Simulation summary

PET-MAD-S 1.6 (machine-learned potential) predicts that a S_Te center in Ba2GeTe2F2 in P-4m2 (on 1 of 8 sublattice sites) has a substitutional energy of -0.39 eV. r2SCAN+rVV10 gives RbPuSn2F8 in P2/m a n(Sn 5s) per atom summed over filled states of 1.7, an occupied Sn 5s band center relative to the valence band maximum of -5.23 eV, a n(Sn 5p) per atom summed over filled states of 0.8, an occupied Sn 5p band center relative to the valence band maximum of -5.73 eV, a n(F 2p) per atom summed over filled states of 5.6 and an occupied F 2p band center relative to the valence band maximum of -5.86 eV.